Simulation summary

Mn₂OF₃ (Imma) | r2SCAN+U | bulk modulus B0 127 GPa
LiYF4 (I41/a) | BLYP | bulk modulus B0 75 GPa [expt.: bulk modulus 81 GPa]
CsB₃Se₅ (P2₁2₁2₁) | r2SCAN+rVV10 | bulk modulus B0 14 GPa
Ge₄Sb₂Te₇ (R3̄m) | r2SCAN+rVV10 | bulk modulus B0 40 GPa
Sr6Sn2O (P-3m1) | PBEsol | bulk modulus B0 32 GPa
FeIr₂Ga₃ (P4/mmm), with the lattice vectors of FeCo₂Ga₃ | HSE06 | bulk modulus B0 367 GPa
Hf₅Si₃N (P6₃/mcm) | r2SCAN | bulk modulus B0 173 GPa
Ti₂Ir₂In (P4/mbm) | r2SCAN | bulk modulus B0 186 GPa
As₂OSeS (P1) | rVV10 | bulk modulus B0 20 GPa
Ir5Ag (P4/mmm) | r2SCAN | bulk modulus B0 284 GPa
KBaBi (P6₃/mmc) | PBEsol | bulk modulus B0 22 GPa
LiVPtCd (F4̄3m) | r2SCAN | bulk modulus B0 139 GPa